First-principles data

According to r2SCAN+rVV10, CuTh2N3 (space group Immm) has a formation energy per atom of -1.4 eV atom⁻¹. At the LDA level, In2GaP2As (space group I-4m2) (remark: doubtful: it includes the strain energy of another functional's geometry) shows a formation energy per atom of -0.2 eV atom⁻¹. According to r2SCAN+rVV10, BaCd2As2 (space group P6_3/mmc) has a formation energy per atom of -0.8 eV atom⁻¹. According to PBEsol, full-Heusler HfNi2Sn has a formation energy per atom of -0.6 eV atom⁻¹. At the r2SCAN+rVV10 level, ThPt3B (space group P4mm) shows a formation energy per atom of -1.0 eV atom⁻¹. At the PBE level, HfWO5 (space group C2/c) shows a formation energy per atom of -2.7 eV atom⁻¹. At the SevenNet-l3i5 (machine-learned potential) level, inverse perovskite Sc3AlC shows a formation energy per atom of -0.6 eV atom⁻¹. At the r2SCAN+rVV10 level, NaNb2S4 (space group P2/m) shows a formation energy per atom of -1.3 eV atom⁻¹.